Computed values

1. tetragonal lithium metaborate: DFT (r2SCAN) powder d 0.54 pm/V, largest d with pump and harmonic polarised alike 0.74 pm/V, Miller ratio 0.091 pm/V
2. Sc₄Co₃Ni intermetallic [P4/mmm]: DFT (r2SCAN) mean interband ε2 from 800 to 2500 nm 14
3. silver chromium zirconium sulfide AgCrZrS₄ [P2/m]: DFT (r2SCAN) electrons per atom (filled shells, Ag 4d) 9.8, band centre from the valence band top (filled shells, Ag 4d) -3.34 eV, electrons per atom (filled shells, Cr 3d) 4.7, band centre from the valence band top (filled shells, Cr 3d) -2.36 eV, electrons per atom (filled shells, Zr 4d) 2.6, electrons per atom (filled shells, S 3p) 4.7
4. Cs₅PTe [P4/mmm]: r²SCAN+rVV10 volume 46 Å³ per atom
5. C₂H₁₀CeCl₃O₃ [P1̄]: r²SCAN+rVV10 magnetic moment 0.1 μB per atom
6. erbium chromium oxide ErCrO₄ [I4₁/amd]: r²SCAN+U (remark: 4f moments left out) largest atomic moment 0.80 μB, magnetisation 0.15 T, lead of parallel spins over the best other order 5 meV per magnetic atom
7. Fe2VO5 [C2/c], transition: Néel: r²SCAN+U disordered spins mean-field Néel temperature from disordered spins 398 K
8. Zn3BeTe4 [P-43m], F on Te's site, in the growth that favours it most: r²SCAN+rVV10 with HSE06 band edges formation energy with Fermi level in mid gap 2.73 eV
9. amorphous Ni₃₄P₁₇Ti₂₄Zr₂₅: DFT (r2SCAN) (remark: a learned potential made the glass) density 6.460 g/cm³, formation energy -0.635 eV/atom
10. CsKScBiTe₄ [P2/m]: DFT (PBEsol) static dielectric constant 21
11. magnesium cobaltite (MgCo₂O₄) [R3m]: Boltzmann equation in r²SCAN (remark: without scattering by electrons or spins) ratio of the best direction's lattice thermal conductivity to the worst's at 300 K by the Boltzmann equation in r2SCAN 1.09, lattice thermal conductivity in its worst direction at 300 K by the Boltzmann equation in r2SCAN 27.49 W/(m K), mean lattice thermal conductivity at 300 K by the Boltzmann equation in r2SCAN 29.13 W/(m K)
12. Sr₃Ca₂Rh₂ intermetallic [C2/m]: DFT (r2SCAN) electrons per atom (filled shells, Rh 4d) 9.1, band centre from the Fermi level (filled shells, Rh 4d) -1.52 eV